Calculated properties

r²SCAN+rVV10 predicts that Al3BN4 (Cm) has a volume per atom of 9 Å^3/atom.

r²SCAN+rVV10 gives AgCdInSe3 (Cm, monoclinic) an E(VB) − E(VB−1) of 0.32 eV.

r2SCAN predicts that CuNi6S8 (R-3, rhombohedral) has a magnetization M of 0.2 μB/atom.

r²SCAN+rVV10 predicts that P-3m1 Ti2O(01-11) on F-43m BAs(110) has a d_min (film–substrate) of 2.23 angstrom and an interface dipole of -1.31 eV.

r²SCAN+rVV10 gives gallium(II) iodide (C2/m, monoclinic) a calculated smallest direct band-gap energy Eg,dir of 1.98 eV and a calculated Eg (with SOC) of 1.75 eV.

r2SCAN gives O6Rh2Sr3 (R-3c, rhombohedral) (T = 600 K) a lattice thermal conductivity along the a axis within a single 100 nm grain of 1.8 W m⁻¹ K⁻¹, an intragrain lattice thermal conductivity along b for a grain size of 100 nm of 1.8 W m⁻¹ K⁻¹ and a phonon thermal conductivity in the c direction inside one 100 nm grain of 3.4 W m⁻¹ K⁻¹.

PET-OMat-S (machine-learned potential) gives Al2Ir (C2/m) a lowest Γ-point phonon frequency excluding acoustic modes (imaginary reported as negative) of 63.21 cm-1.

HSE06 gives Ga2GeLi2S6 (Fdd2, orthorhombic) a volume per atom of 22 Å^3/atom.

r2SCAN predicts that Sr3MoO6 (R-3) (at 600 K) has a frequency at which the normalised accumulated lattice thermal conductivity for 100 nm crystallites reaches 50% of 54 cm-1 and a frequency at which the normalised accumulated lattice thermal conductivity for 100 nm crystallites reaches 90% of 156 cm-1.

r2SCAN gives La2RuSr (R3m, rhombohedral) a ρλ product along the least favorable axis of 47.8 ×10⁻¹⁶ Ω m².

r²SCAN+rVV10 gives C5H9N5S (P2_1/c, monoclinic) an effective hole mass along a direction tilted 14° from the c axis of 2.8 m_e, an effective mass of holes in the b direction of 7.4 m_e and a hole effective mass mh* at 14° from the (100) normal of 14 m_e.

PET-OMAD-S (machine-learned potential) predicts that Lu substituting for Sc (6-fold site) in Sc5InAl2 (I4/mcm) (1 in 20) has a substitution energy E_sub of 0.3 eV.

r2SCAN gives Li3MgSc8 (Cm, monoclinic) a D_calc of 2.430 g/cm³, a nearest-neighbor distance averaged over all atoms of 3.058 angstrom, an a of 6.736 angstrom, a cell parameter along the b axis of 10.29 angstrom, a c-axis lattice parameter of 8.155 angstrom and a β (conventional cell) of 101.9 °.

HSE06, with r²SCAN's spin-orbit correction gives ordered Hg0.5Zn0.5Br2 (R-3m, rhombohedral) (wavelength: 355, thickness: 2000, diameter: 50, bias: 3, gap: HSE06, bands: semilocal) a calculated bandgap of the photodiode absorber of 2.96 eV.

r2SCAN predicts that NTi6 (P-31m, trigonal) has a calculated bandgap energy of 0.0 eV.

r2SCAN gives a neutral O vacancy in CaRuO4 (P-1) a vacancy-induced change in total magnetic moment of 0.00 Bohr magnetons.